| compound | space group | system | theory | ω at 50% κ$_{ph}$ accumulation [1/cm] | ω at 90% κ$_{ph}$ accumulation [1/cm] |
|---|---|---|---|---|---|
| FePt$_{3}$O$_{8}$ | P6$_{3}$mc, No. 186 | 600 K | r2SCAN meta-GGA | 56 | 141 |
| Na$_{2}$SiO$_{3}$ | Cmc2$_{1}$, No. 36 | 600 K | r2SCAN meta-GGA | 80 | 497 |
| CuMnHfS$_{4}$ | Imma, No. 74 | 600 K | r2SCAN meta-GGA | 35 | 106 |
| ordered Mg$_{0.4}$Cd$_{0.6}$Se | I$\bar{4}$m2, No. 119 | 300 K | r²SCAN+rVV10 | 30 | 80 |
| AgZnPO$_{4}$ | P2$_{1}$/c, No. 14 | 300 K | r2SCAN meta-GGA | 34 | 147 |
| ZnGa2GeN4 | I-42m | at 600 K | r2SCAN meta-GGA | 92 | 212 |
| InS | P6$_{3}$/mmc, No. 194 | 300 K | r²SCAN+rVV10 | 48 | 91 |
| CdIn$_{2}$SnAs$_{4}$ | I$\bar{4}$2m, No. 121 | 300 K | r²SCAN+rVV10 | 31 | 76 |
| Cs$_{5}$As$_{2}$Br$_{12}$ | R$\bar{3}$m, No. 166 | 300 K | r²SCAN+rVV10 | 18 | 57 |
| ordered BaTe$_{0.75}$Se$_{0.25}$ | Pmmm, No. 47 | 300 K | r²SCAN+rVV10 | 44 | 80 |
| GdTa$_{3}$O$_{9}$ | C2/m, No. 12 | 300 K | r2SCAN meta-GGA | 63 | 237 |
| FeVO$_{4}$-II | - | 600 K | r²SCAN+U | 84 | 291 |
| Ti$_{4}$CN$_{3}$ | Pm$\bar{3}$m, No. 221 | 300 K | r2SCAN meta-GGA | 151 | 232 |
| alpha-Al$_{2}$O$_{3}$ | - | 600 K | r2SCAN meta-GGA | 187 | 468 |
| Cu$_{2}$HgO$_{4}$ | I4$_{1}$/a, No. 88 | 300 K | r2SCAN meta-GGA | 47 | 217 |
| ThTa2O7 | C2/m | at 300 K | r2SCAN meta-GGA | 71 | 388 |
| Zn3InAlO6 | R3m | at 600 K | r2SCAN meta-GGA | 72 | 190 |
| AgAlSiTe4 | I-4 | at 600 K | r²SCAN+rVV10 | 26 | 64 |
| NiMn$_{4}$O$_{8}$ | C2/m, No. 12 | 300 K | r²SCAN+U | 83 | 293 |
| beta-GaO(OH) | Pmn21 | at 600 K | r2SCAN meta-GGA | 104 | 321 |
| SrTb$_{2}$S$_{4}$ | Pnma, No. 62 | 300 K | r2SCAN meta-GGA | 42 | 104 |
| Ba$_{2}$YbSbO$_{6}$ | Fm$\bar{3}$m, No. 225 | 600 K | r2SCAN meta-GGA | 73 | 181 |
| Na$_{3}$VO$_{3}$S | R3c, No. 161 | 300 K | r2SCAN meta-GGA | 49 | 188 |
| BaY2GeN4 | Cmcm | at 300 K | r2SCAN meta-GGA | 65 | 216 |